Computed values

[PET-OMAD-S (machine-learned potential)] BaCaAl4Se4Te4 (C222): unit cell volume = 829.7 Å³, number of formula units Z = 2
[HSE06 hybrid DFT] MoPt6Pd (P4/mmm): unit cell volume (Z = 1) = 120.2 Å³
[SCAN+rVV10] TiIr2Au (P4/mmm): unit cell volume = 57.54 Å³, number of formula units Z = 1
[PW91] Ti4O5 (I4/m): unit cell volume (Z = 2) = 183.5 Å³
[r2SCAN+SOC] Ta3Si (I-4): unit cell volume = 537.5 Å³, number of formula units Z = 8
[r2SCAN meta-GGA] Zr4Si2CN (P-3m1): unit cell volume = 126.7 Å³, number of formula units Z = 1, volume per atom = 15.84 Å³
[r2SCAN meta-GGA] La3Ag2Al9 (Immm): unit cell volume (Z = 2) = 590.8 Å³, volume per atom = 21.10 Å³
[r2SCAN+rVV10] PbAtBr2 (C2/m): unit cell volume = 653.8 Å³, number of formula units Z = 4
[r2SCAN meta-GGA] PbHg2ZnF8 (P2/m): unit cell volume (12 atoms) = 172.7 Å³
[PET-OMat-S (machine-learned potential)] Nb4C3Ge (P6_3/mmc): unit cell volume (16 atoms) = 207.8 Å³, volume per atom = 12.99 Å³
[MACE-MPA-0 (machine-learned potential)] antiperovskite Er3InN: unit cell volume (5 atoms) = 108.7 Å³
[r2SCAN meta-GGA] Ti5VCN5 (P3m1): unit cell volume = 113.2 Å³, number of atoms in the cell = 12
[r2SCAN meta-GGA] bismuth orthophosphate (C222_1): unit cell volume = 341.3 Å³, number of formula units Z = 4, volume per atom = 14.22 Å³
[r2SCAN meta-GGA] LaPd5Ag2 (I4/mmm): unit cell volume (Z = 2) = 277.1 Å³
[r2SCAN+U+rVV10] dilithium cuprate (Immm): unit cell volume = 96.10 Å³, number of atoms in the cell = 10
[r2SCAN meta-GGA] CuPdSe (C2/m): unit cell volume (12 atoms) = 195.7 Å³